Computed values

ordered MoS0.5Te1.5 (space group P3m1, No. 156) | PBEsol+DMFT | linear specific heat coefficient γ: 0.636 mJ/(mol K²)
A15 Ti3Au | PBEsol+DMFT | linear specific heat coefficient γ: 10.608 mJ/(mol K²)
ZnInGaTe2Se2 (space group C2) | r2SCAN+rVV10 | isochoric heat capacity CV at T = 50 K: 72.1 J/(mol K) | isochoric heat capacity CV at T = 100 K: 126.0 J/(mol K) | isochoric heat capacity CV at T = 200 K: 158.9 J/(mol K) | isochoric heat capacity CV at T = 298 K: 167.3 J/(mol K) | isochoric heat capacity CV at T = 600 K: 172.9 J/(mol K) | isochoric heat capacity CV at T = 1000 K: 173.6 J/(mol K)
FeCu2Al4 (space group I4/mmm, No. 139) | PBEsol+DMFT | linear specific heat coefficient γ: 11.256 mJ/(mol K²)